DFT results

* In3GaN4 (Cm, no. 8), valence-band holes: r2SCAN + spin-orbit coupling (remark: The undoped crystal's own electrons and holes change the coefficient by 10 μV/K or more up to 10¹⁹ per cm³ at 600 K and up to 10²⁰ at 900 K, and the second set's often at heavier doping and lower temperature too. Those values, of which some even have their sign reversed, hang on the gap, and on giving electrons and holes the same relaxation time. r2SCAN usually makes a gap too narrow. HSE06 gives these bands a gap of 1.02 eV) thermopower S with 1e+18 carriers/cm³ at 300 K 526 μV/K, thermopower S with 1e+19 carriers/cm³ at 300 K 334 μV/K, thermopower S with 1e+20 carriers/cm³ at 300 K 176 μV/K, thermopower S with 1e+21 carriers/cm³ at 300 K 87 μV/K